DFT results

Compound & Space group & Case & Method & Result \\
\hline
La3TiN4 & Pmn21 & - & r²SCAN & volume 19 Å³/atom \\
cubic GaMnCrMo & No. 216 & - & r²SCAN & magnetic moment 1.3 μB/atom \\
orthorhombic MnK$_{2}$Se$_{2}$ & No. 72 & temperature: 300 & Boltzmann equation in the hybrid HSE06 & mean width of the phonons, as a share of their frequency, at 300 K by the Boltzmann equation in HSE06 3.75 %; share of the lattice thermal conductivity that is tunnelling between modes at 300 K by the Boltzmann equation in HSE06 13.13 % \\
wurtzite-derived Mg$_{2}$PN$_{3}$ & - & (110) surface, outermost layer N, subsurface MgPN & r²SCAN & outer atoms move out from slab middle (N) -0.10 Å \\